With r²SCAN, we obtain for Ca2PdGa5 (space group Cmcm) an absorption of a small sphere in water (400 to 700 nm) of 14 μm²/μm³ and an absorption of a small sphere in water (700 to 1350 nm) of 3.9 μm²/μm³.
Calculations on tetragonal Ba3Cu (space group P4/mmm) with r²SCAN yield an absorption of a small sphere in water (400 to 700 nm) of 36 μm²/μm³ and an absorption of a small sphere in water (700 to 1350 nm) of 9.9 μm²/μm³.
With r²SCAN, we obtain for gamma-ZrH an absorption of a small sphere in water (400 to 700 nm) of 17 μm²/μm³ and an absorption of a small sphere in water (700 to 1350 nm) of 6.1 μm²/μm³.
Calculations on orthorhombic Hf2Pd3 (space group Cmcm) with r²SCAN yield an absorption of a small sphere in water (400 to 700 nm) of 15 μm²/μm³ and an absorption of a small sphere in water (700 to 1350 nm) of 9.4 μm²/μm³.
With r²SCAN, we obtain for cubic NdRh3C (space group Pm-3m) an absorption of a small sphere in water (400 to 700 nm) of 10 μm²/μm³ and an absorption of a small sphere in water (700 to 1350 nm) of 3.7 μm²/μm³.
With r²SCAN, we obtain for cubic GdMgAg2 (space group Fm-3m) an absorption of a small sphere in water (400 to 700 nm) of 33 μm²/μm³ and an absorption of a small sphere in water (700 to 1350 nm) of 6.5 μm²/μm³.
Calculations on monoclinic Zr3Pt4Zn2 (space group C2/m) with r²SCAN yield an absorption of a small sphere in water (400 to 700 nm) of 16 μm²/μm³ and an absorption of a small sphere in water (700 to 1350 nm) of 5.1 μm²/μm³.
Calculations on monoclinic Ca4Ag2Au5 (space group P2/m) with r²SCAN yield an absorption of a small sphere in water (400 to 700 nm) of 26 μm²/μm³ and an absorption of a small sphere in water (700 to 1350 nm) of 9.6 μm²/μm³.
With r²SCAN, we obtain for hexagonal ThCoSn (space group P-62m) an absorption of a small sphere in water (400 to 700 nm) of 9.8 μm²/μm³ and an absorption of a small sphere in water (700 to 1350 nm) of 3.1 μm²/μm³.
Calculations on cubic MgPdPtIn (space group F-43m) with r²SCAN yield an absorption of a small sphere in water (400 to 700 nm) of 33 μm²/μm³ and an absorption of a small sphere in water (700 to 1350 nm) of 2.4 μm²/μm³.
Calculations on orthorhombic CuGa6 (space group Cmcm) with r²SCAN yield an absorption of a small sphere in water (400 to 700 nm) of 5.3 μm²/μm³ and an absorption of a small sphere in water (700 to 1350 nm) of 1.4 μm²/μm³.
Calculations on tetragonal Hf4GaP (space group I422) with r²SCAN yield an absorption of a small sphere in water (400 to 700 nm) of 14 μm²/μm³ and an absorption of a small sphere in water (700 to 1350 nm) of 5.5 μm²/μm³.
Calculations on orthorhombic LaRh2Ga5 (space group Immm) with r²SCAN yield an absorption of a small sphere in water (400 to 700 nm) of 19 μm²/μm³ and an absorption of a small sphere in water (700 to 1350 nm) of 5.5 μm²/μm³.
With r²SCAN, we obtain for monoclinic CaAg3Au2 (space group C2/m) an absorption of a small sphere in water (400 to 700 nm) of 36 μm²/μm³ and an absorption of a small sphere in water (700 to 1350 nm) of 3.2 μm²/μm³.
Calculations on rhombohedral YIr3Si7 (space group R-3c) with r²SCAN yield an absorption of a small sphere in water (400 to 700 nm) of 6.2 μm²/μm³ and an absorption of a small sphere in water (700 to 1350 nm) of 1.5 μm²/μm³.
With r²SCAN, we obtain for tetragonal La2Pt4Ga3P (space group P-4m2) an absorption of a small sphere in water (400 to 700 nm) of 22 μm²/μm³ and an absorption of a small sphere in water (700 to 1350 nm) of 5.8 μm²/μm³.